DFT results

Formula; Space group; System; Theory; Result
orthorhombic As2 Mn1 Zn2; #46; -; r²SCAN+DMFT at 600 K with a fixed double counting, paramagnetic; "largest instantaneous local magnetic moment along one axis from DMFT 4.07 Bohr magnetons; DMFT long-time local moment along one axis in the paramagnetic state, maximum over sites 3.99 Bohr magnetons"
V4MnFe2; P4/mmm; double counting: fixed, bands: r2scan, kelvin: 600; r²SCAN+DMFT at 600 K with a fixed double counting, paramagnetic; largest instantaneous local magnetic moment along one axis from DMFT 1.89 Bohr magnetons